Computed values

We ran PET-OMAD-S (machine-learned potential) on AgCuTi2 in No. 123 (remark: without LO-TO splitting) and found that its highest Γ-point phonon frequency is 238 cm-1. When thiospinel CoRh2S4 in Fd-3m is calculated with r²SCAN, the enthalpy of formation is -0.61 eV/atom. When InGaSSe in R3m is calculated with DFT-LDA, the lowest zone-centre optic mode frequency (negative when imaginary) is 23.93 cm-1. When AlCs2F6Tl in No. 225 is calculated with r²SCAN, the crystal density is 5.49 g cm⁻³, the E_hull (compound itself excluded from the hull) is -25 meV atom⁻¹ and the cohesive energy of the solid is 4.44 eV/atom. We ran PET-OMAD, Reuss's bound at 300 K (on a structure that the potential relaxed and DFT didn't) on GePtZr in No. 216 and found that its Reuss bulk modulus at 300 K from a machine-learning interatomic potential is 149 GPa. We ran r²SCAN on AuLuPd2 in No. 139 and found that its average volume per atom is 17.4 Å^3/atom. When ordered CuCl0.75Br0.25 in No. 156 is calculated with GFN1-xTB (tight binding), the C13 is 46.11 GPa, the C33 is 84.47 GPa, the C44 is 10.10 GPa, the VRH Poisson's ratio is 0.401, the longitudinal acoustic velocity (polycrystalline average) is 4.175 km s⁻¹ and the speed of sound (shear waves, polycrystal) is 1.701 km s⁻¹. When AgLiO3Pb in No. 12 is calculated with r²SCAN, the enthalpy of formation is -1.05 eV/atom. When zirconium(IV) sulfide (ZrS2) in No. 164 is calculated with r²SCAN, the effective mass of electrons is 0.67 mₑ. We ran r2SCAN+U on F5LiW in No. 85 and found that its crystal density is 4.97 g cm⁻³. We ran HSE on Li2O2Zn in No. 82 and found that its computed smallest direct gap is 4.17 eV and its crystal density is 3.80 g cm⁻³. When VNbN2 in P-6m2 (on the lattice of HfNbN2) is calculated with revPBE, the density of states within about 0.2 eV of the Fermi energy is 0.445 states/eV per atom and the mean magnitude of the group velocity on the Fermi surface is 2.572 10⁵ m/s.